{"formula": "SrIn2TiF8", "sg": "P2/m", "xc": "r2SCAN+U+rVV10", "quadrupole coupling size (In) [MHz]": 146, "highest NQR line (In) [MHz]": 24.1, "field gradient Vzz (Ti) [×10²¹ V/m²]": -5.77, "field gradient's asymmetry (Ti)": 0.96, "quadrupole coupling size (Ti) [MHz]": 34.5, "highest NQR line (Ti) [MHz]": 6.65}
{"formula": "IrTi2Hf", "sg": "Immm", "xc": "DFT (r2SCAN)", "quadrupole coupling size (Ti) [MHz]": 15.8, "highest NQR line (Ti) [MHz]": 3.19}
{"formula": "ZnCu4Ca2Si3", "sg": "P-4m2", "xc": "DFT (r2SCAN)", "quadrupole coupling size (Zn) [MHz]": 3.90, "highest NQR line (Zn) [MHz]": 1.17}
{"formula": "La2Au2Zn", "sg": "P4/mbm", "xc": "DFT (r2SCAN)", "quadrupole coupling size (Zn) [MHz]": 6.66, "highest NQR line (Zn) [MHz]": 2.00}
{"formula": "Zn3AgCuLa", "sg": "P-6m2", "xc": "DFT (r2SCAN)", "quadrupole coupling size (Zn) [MHz]": 9.18, "highest NQR line (Zn) [MHz]": 2.71}
{"formula": "La2SbSe5", "sg": "Pbam", "xc": "r2SCAN+rVV10", "quadrupole coupling size (Sb) [MHz]": 29.1, "highest NQR line (Sb) [MHz]": 8.17}
{"formula": "NbTaO4", "sg": "P2/c", "xc": "DFT (r2SCAN)", "quadrupole coupling size (Nb) [MHz]": 65.6, "highest NQR line (Nb) [MHz]": 10.9}
{"formula": "AlInCaS4", "sg": "Cmcm", "xc": "DFT (r2SCAN)", "quadrupole coupling size (In) [MHz]": 148, "highest NQR line (In) [MHz]": 23.8, "field gradient Vzz (Al) [×10²¹ V/m²]": 0.88, "field gradient's asymmetry (Al)": 0.16, "quadrupole coupling size (Al) [MHz]": 3.11, "highest NQR line (Al) [MHz]": 0.928}
{"formula": "AlZn17Sc", "sg": "R3m", "xc": "DFT (r2SCAN)", "quadrupole coupling size (Al) [MHz]": 1.33, "highest NQR line (Al) [MHz]": 0.400}
{"formula": "MoKSbO5", "sg": "P2_1/c", "xc": "DFT (r2SCAN)", "quadrupole coupling size (Mo) [MHz]": 1.41, "highest NQR line (Mo) [MHz]": 0.387, "field gradient Vzz (Sb) [×10²¹ V/m²]": -38.7, "field gradient's asymmetry (Sb)": 0.58, "quadrupole coupling size (Sb) [MHz]": 508, "highest NQR line (Sb) [MHz]": 144}
{"formula": "CuPtCa2N", "sg": "P4/mmm", "xc": "DFT (r2SCAN)", "quadrupole coupling size (Cu) [MHz]": 52.2, "highest NQR line (Cu) [MHz]": 26.1, "field gradient Vzz (N) [×10²¹ V/m²]": 3.63, "field gradient's asymmetry (N)": 0.00, "quadrupole coupling size (N) [MHz]": 1.80, "highest NQR line (N) [MHz]": 1.35}
{"formula": "AlInCu2Se4", "sg": "I-42m", "xc": "DFT (r2SCAN)", "quadrupole coupling size (In) [MHz]": 58.9, "highest NQR line (In) [MHz]": 9.81, "field gradient Vzz (Al) [×10²¹ V/m²]": -0.26, "field gradient's asymmetry (Al)": 0.00, "quadrupole coupling size (Al) [MHz]": 0.933, "highest NQR line (Al) [MHz]": 0.280}
{"formula": "Al3Pd2CoHf3", "sg": "P-62m", "xc": "DFT (r2SCAN)", "quadrupole coupling size (Co) [MHz]": 41.2, "highest NQR line (Co) [MHz]": 8.82, "field gradient Vzz (Pd) [×10²¹ V/m²]": 16.1, "field gradient's asymmetry (Pd)": 0.00, "quadrupole coupling size (Pd) [MHz]": 257, "highest NQR line (Pd) [MHz]": 77.1}
{"formula": "GaAu4Cu4", "sg": "I4/mmm", "xc": "DFT (r2SCAN)", "quadrupole coupling size (Ga) [MHz]": 3.28, "highest NQR line (Ga) [MHz]": 1.64}
{"formula": "gadolinium iron garnet (Fe5Gd3O12)", "xc": "r2SCAN+U", "quadrupole coupling size (O) [MHz]": 1.99, "highest NQR line (O) [MHz]": 0.555}
{"formula": "BaGeV2O8", "sg": "P-3", "xc": "DFT (r2SCAN)", "quadrupole coupling size (Ge) [MHz]": 4.67, "highest NQR line (Ge) [MHz]": 0.778, "field gradient Vzz (V) [×10²¹ V/m²]": 1.08, "field gradient's asymmetry (V)": 0.00, "quadrupole coupling size (V) [MHz]": 1.35, "highest NQR line (V) [MHz]": 0.290}
{"formula": "Zn3MnSr2Ge4", "sg": "P-4m2", "xc": "DFT (r2SCAN)", "quadrupole coupling size (Mn) [MHz]": 8.76, "highest NQR line (Mn) [MHz]": 2.63}
{"formula": "AlCu2BiSe4", "sg": "I-42m", "xc": "r2SCAN+rVV10", "quadrupole coupling size (Cu) [MHz]": 1.32, "highest NQR line (Cu) [MHz]": 0.659, "field gradient Vzz (Al) [×10²¹ V/m²]": -1.01, "field gradient's asymmetry (Al)": 0.00, "quadrupole coupling size (Al) [MHz]": 3.58, "highest NQR line (Al) [MHz]": 1.07}
{"formula": "C3H8ClNO4", "sg": "P2_1/c", "xc": "r2SCAN+rVV10", "quadrupole coupling size (Cl) [MHz]": 1.96, "highest NQR line (Cl) [MHz]": 1.11}
{"formula": "CoNaCsBr4", "sg": "P2_1/m", "xc": "r2SCAN+U+rVV10", "quadrupole coupling size (Na) [MHz]": 1.61, "highest NQR line (Na) [MHz]": 0.806, "field gradient Vzz (Co) [×10²¹ V/m²]": 0.83, "field gradient's asymmetry (Co)": 0.53, "quadrupole coupling size (Co) [MHz]": 8.40, "highest NQR line (Co) [MHz]": 1.75}
{"formula": "CuMg2Ge", "sg": "P2_1/m", "xc": "DFT (r2SCAN)", "quadrupole coupling size (Ge) [MHz]": 40.1, "highest NQR line (Ge) [MHz]": 6.39}
{"formula": "AgLiNa2I4", "sg": "Pmn2_1", "xc": "r2SCAN+rVV10", "quadrupole coupling size (Li) [MHz]": 0.0070, "highest NQR line (Li) [MHz]": 0.0035, "field gradient Vzz (Ag) [×10²¹ V/m²]": 0.55, "field gradient's asymmetry (Ag)": 0.91}
{"formula": "ZrPd8Cu2", "sg": "C2/m", "xc": "DFT (r2SCAN)", "quadrupole coupling size (Cu) [MHz]": 3.74, "highest NQR line (Cu) [MHz]": 1.96}
{"formula": "CaSrGe", "sg": "P-62m", "xc": "DFT (r2SCAN)", "quadrupole coupling size (Ca) [MHz]": 1.40, "highest NQR line (Ca) [MHz]": 0.298}